AM05 run on Ge2TiSiO8 (Pmmm) (remark: doubtful: it includes the strain energy of another functional's geometry) finished: energy of mixing ΔE_mix (reference states: GeSiO₄ and GeTiO₄, both in space group Pmmm) = 9.915 meV per atom